Simulation summary

With r2SCAN with HSE06 band edges, we obtain for Mg on Zn's site in Cs3ZnH5 (I4/mcm) (in equilibrium with the phases into which the crystal would decompose) a formation energy for EF in the middle of the band gap of 0.03 eV.
Calculations on a neutral boron interstitial (B_{i}) in Ta3W2Mo2P7 (P3m1) (42-site supercell, all Δμ = 0 relative to the elemental phases) with r²SCAN yield an E_form of 1.96 eV.